Calculated properties

| Compound | Symmetry | System | Theory | Remark | Result |
|---|---|---|---|---|---|
| CuGe2As3(110) surface | No. 9 | As-terminated, with Ge and As beneath and, on the other side, Cu-terminated, with As beneath | r²SCAN | - | mean surface energy 0.80 J/m²; mean tensile surface stress averaged over directions 0.7 N/m |
| BiAs7Se12 | Pm | - | HSE06+D3(BJ) | - | calculated band gap 1.2 eV |
| La2Ge2Te | No. 166 | - | r²SCAN+SOC | - | volume 28 Å³ per atom |
| La2PtPdP2 | P-6m2 | +2% biaxial strain in the (0001) plane, other dimensions held | r²SCAN | without LO-TO splitting | highest zone-center phonon frequency 238 cm⁻¹ |
| a-SiO2/largely crystalline HfO2 with a dipole layer of mixed oxide, 50% Gd plus 50% Ge | - | - | r²SCAN | a learned potential made the glass | threshold shift -0.280 V; added thickness 2.674 Å; energy per cation from its crystalline oxide 0.050 eV |
| hexagonal Pd2Si(0001)/hexagonal MoSe2(0001) | - | - | r²SCAN+rVV10 | this method failed a lab check: work of separation | work of separation 1.01 J/m² |
| In3AlN4 | Pc | - | PBEsol | - | calculated widest gap near the Fermi level 0.445 eV; calculated gap between filled and empty levels 0.445 eV |
| TiReSi | P-62m | - | r²SCAN | - | reflectance (450 nm) 56 %; reflectance (550 nm) 59 %; reflectance (633 nm) 57 %; reflectance (650 nm) 56 % |
| Sn2TeSe6(20-1) surface | No. 12 | terminated by 3 Se, with Sn2Te beneath, from the bulk band edges | HSE06 | - | surface ionization energy 5.7 eV |
| KIn4Br5 | No. 87 | - | r²SCAN+rVV10 | - | electron density of states mass 0.97 m_e; effective density of conduction states at 300 K 2.4e+19 per cm³; distance to the next conduction band 0.55 eV; hole mass 0.55 m_e; hole density of states mass 1.6 m_e; effective density of valence states at 300 K 4.9e+19 per cm³ |
| α-Cr2O3(0001)/SiO2(101) [P41212] heterojunction | - | - | r²SCAN+rVV10 with HSE06 band edges | - | valence offset (film less substrate) 2.06 eV; conduction offset (film less substrate) -0.953 eV |
| La5Ge2Bi | No. 140 | - | r²SCAN | - | magnetisation 0.17 T; spin polarisation at Fermi level 52 % |